DFT results

compound  symmetry  functional  remark  result  lab value
a-SiO2–Sc2O3–TiO2 (83.6 mol% SiO2, 5.8 mol% Sc2O3, 10.6 mol% TiO2)  -  a learned potential  -  density 2.338 g/cm^3; number density 65.769 atoms/nm³; average coordination number of the cations 4.161  -
BeMgS4Zn2  P3m1  DFT-r2SCAN  -  density 3.184 g/cm^3; average nearest-neighbor distance 2.265 Å; cell parameter a 3.761 Å; c lattice constant 12.45 Å; mean distance d_avg of the 4 nearest atoms from the S site 2.315 Å  -
Ni0.53Fe0.17Co0.16B0.14 metallic glass  -  DFT-r2SCAN  a learned potential made the glass; some cells are partly ordered  density 8.34 g/cm^3  -
kappa-phase BHf9W4  -  DFT-r2SCAN  -  density 14.47 g/cm^3; ΔE vs. competing phases 12 meV/atom; atomization energy per atom 6.98 eV per atom; density of states at the Fermi level 0.54 per eV per atom  -
amorphous Ge35S50Te15  -  r²SCAN+rVV10  a learned potential made the glass  density 3.52 g/cm^3  -
FOTi  P42/m  DFT-r2SCAN  -  density 4.02 g/cm^3; ΔE vs. competing phases 25 meV/atom; atomization energy per atom 6.16 eV per atom  FOTi (rutile, P42/mnm): density 4.22 g/cm³ (X-ray density, X-ray cell)
AgCuGa2O4  P-6m2  DFT-r2SCAN  -  density 6.78 g/cm^3; ΔE vs. competing phases 29 meV/atom; atomization energy per atom 4.41 eV per atom  -
BiTi2Zr  Cmcm  DFT-r2SCAN  -  density 7.86 g/cm^3  -
dolomite-type B2BaO6Ti  -  r²SCAN+rVV10  -  density 4.24 g/cm^3; ΔE vs. competing phases 8 meV/atom; atomization energy per atom 6.78 eV per atom  -
O5SiV2  Fddd  r²SCAN+U  -  density 3.88 g/cm^3; ΔE vs. competing phases -11 meV/atom  -
Pd6Ga2S9  F222  DFT-r2SCAN  -  density 5.33 g/cm^3; ΔE vs. competing phases 33 meV/atom; atomization energy per atom 3.87 eV per atom  -
Sr2ZnSi2O7  P-421m  DFT-r2SCAN  -  density 4.10 g/cm^3; ΔE vs. competing phases -22 meV/atom; atomization energy per atom 5.88 eV per atom  -
Al2GdLaO6  R32  DFT-r2SCAN  -  density 6.97 g/cm^3; ΔE vs. competing phases 17 meV/atom; atomization energy per atom 6.80 eV per atom  -
Cs2Cu3GaS4  Ibam  DFT-r2SCAN  -  density 4.88 g/cm^3; ΔE vs. competing phases 43 meV/atom; atomization energy per atom 3.60 eV per atom  -
Mg3OSc6  R-3m  DFT-r2SCAN  -  density 2.79 g/cm^3  -
Si2Se  Cmcm  DFT-r2SCAN  -  density 3.17 g/cm^3; ΔE vs. competing phases 56 meV/atom; atomization energy per atom 4.16 eV per atom  -